Within r²SCAN+rVV10, CsIr$_2$As$_2$ (I4/mmm) is found to have a unit cell volume of 235.4 Å³ and a number of formula units Z of 2.
Within optB88-vdW, CaScTaCu$_2$ (I-4m2) (remark: doubtful: it relaxed to a cell whose proportions differ from the given one's by over 8%) is found to have a unit-cell volume of 201.6 Å³ and a number of atoms in the cell of 10.
Fe$_4$Ir (I4/m) was studied in r²SCAN, where its conventional cell volume (10 atoms) equals 124.6 Å³.
Within MACE-MPA-0 (machine-learned potential), PbSi$_2$Ge$_3$ (I-4m2) is found to have a volume of the conventional unit cell of 295.8 Å³ and a number of formula units Z of 2.
Within PET-MAD-S 1.6 (machine-learned potential), OsAl$_2$ (Pnma) is found to have a cell volume of 168.0 Å³ and a number of atoms in the cell of 12.
NiScSe (P-1) was studied in r²SCAN+rVV10, where its volume of the conventional unit cell equals 1309 Å³ and its number of formula units Z equals 24.
HgBe$_7$S$_5$Se$_3$ (P3m1) was studied in r²SCAN0+SOC, where its unit cell volume (16 atoms) equals 263.7 Å³.
CdHg$_3$S$_4$ (P-43m) was studied in PBE, where its unit cell volume equals 208.8 Å³, its number of atoms in the cell equals 8 and its volume per atom equals 26.10 Å³.
Within PET-OMat-S (machine-learned potential), TaNb$_6$WC$_4$ (P3m1) is found to have a unit cell volume of 168.4 Å³ and a number of atoms in the cell of 12.
ZnGa$_2$Se$_4$ (Fd-3m) was studied in CHGNet 0.3.0 (machine-learned potential), where its volume of the conventional unit cell equals 1250 Å³ and its number of atoms in the cell equals 56.
Within r²SCAN, Zr3Ni (Cmcm) is found to have a unit cell volume of 318.6 Å³ and a number of formula units Z of 4.
Within PBEsol, Ru$_3$Pt (Imm2) is found to have a volume of the unit cell (8 atoms) of 109.9 Å³ and a volume per atom of 13.73 Å³.